{"compound": "perovskite BiO3Sr", "system": "V_Bi, Wyckoff position 2d (0.5, 0, 0.5)", "method": "r2SCAN with HSE06 band edges", "remark": "further charges may be stable", "transition level above valence band (+3/+1) [eV]": 0.52, "transition level below conduction band (+3/+1) [eV]": 0.68, "transition level above valence band (+1/-3) [eV]": 0.63, "transition level below conduction band (+1/-3) [eV]": 0.56}
{"compound": "NiRh2Te4", "space_group": "C2/m", "method": "DFT-r2SCAN", "formation energy [eV/atom]": -0.4}
{"compound": "AlPd12Sb3", "space_group": "P4/mmm", "method": "DFT-r2SCAN", "volume [Å³/atom]": 16}
{"compound": "SnCl2", "space_group": "Fm-3m", "method": "r2SCAN+rVV10", "formation energy [eV/atom]": -1.1, "lab value": "SnCl2 (Pnma): formation enthalpy -338.1 kJ/mol (298 K, EMF measurements)"}
{"compound": "Sc6ZrTe9", "space_group": "P-31m", "system": "wavelength: 633, thickness: 10", "method": "DFT-r2SCAN", "yellowness b*": -8, "chroma C*": 9, "share of sunlight that a flat surface absorbs [%]": 64, "transmittance of daylight through a film 10 nm thick [%]": 53, "width of the hyperbolic range of photon energy [eV]": 0.00, "contrast of the reflectance between polarisations at 633 nm [points]": 7}
{"compound": "BrHOPb", "space_group": "Pnma", "method": "DFT-r2SCAN", "energy above hull [meV/atom]": 0.0, "cohesive energy [eV/atom]": 3.51, "density [g/cm³]": 6.55, "formation energy with spin-orbit coupling [eV/atom]": -1.100, "lab value": "density 6.721 g/cm³ (rhombic (laurionite-type, bromolaurionite), single crystal, 292 K, printed as specific gravity)"}
{"compound": "GaNSc2V", "space_group": "P4/mmm", "method": "DFT-r2SCAN", "interband ε2 (3 eV)": 15, "interband ε2 (5 eV)": 7.1}
{"compound": "P4/nmm PbClF(001) on Cmc21 Ag5SbS4(010)", "method": "r2SCAN+rVV10 with HSE06 band edges", "valence offset (film less substrate) [eV]": -1.78, "conduction offset (film less substrate) [eV]": 1.03}
{"compound": "(100)-oriented InMg2Pd surface", "space_group": "P4/mmm", "system": "outermost layer half a layer of Mg, subsurface PdIn", "method": "DFT-r2SCAN", "outer atoms move out from slab middle (Mg) [Å]": -0.22}
{"compound": "Ra2Cu2NpS5", "space_group": "C2/m", "method": "DFT-r2SCAN", "computed least direct gap [eV]": 0.94, "computed band gap with spin-orbit coupling [eV]": 0.63}
{"compound": "AlMgZr2", "space_group": "Pmmm", "method": "DFT-r2SCAN", "electron-phonon coupling constant λ": 0.401, "electrons' mean free path at 300 K [nm]": 4.559}
{"compound": "Ir3Bi/HfO2", "method": "r2SCAN with HSE06 band edges", "remark": "a learned potential made the glass; doubtful", "hole barrier [eV]": 3.60}
{"compound": "I-43m Ca4Al6O13(100) on F-43m GaN(100)", "method": "r2SCAN+rVV10", "work of separation [J/m²]": 2.32, "shortest distance across [Å]": 1.81, "interface dipole [eV]": -1.20}
{"compound": "TiS3 monolayer/NbS2", "method": "r2SCAN+rVV10 with HSE06 band edges", "remark": "this method failed a lab check: a barrier's change between two contacts, against spectra", "electron barrier [eV]": 0.943, "hole barrier [eV]": 0.172}
{"compound": "Al16Ba2Pt9", "space_group": "Immm", "method": "DFT-r2SCAN", "states at Fermi level with spin-orbit coupling [per eV per atom]": 0.35}
{"compound": "Mo7Ta", "space_group": "Cmmm", "method": "DFT-r2SCAN", "interband ε2 (3 eV)": 22, "interband ε2 (5 eV)": 19}